According to hybrid DFT (HSE06), Ti2WAl (space group No. 225) has a theoretical band-gap energy of 0.00 eV.
At the DFT (r2SCAN) level, Sr2Zn3Ga (space group No. 8) shows a wavelength of the reflectance dip of 720 nm and a reflectance at the dip of 57 %.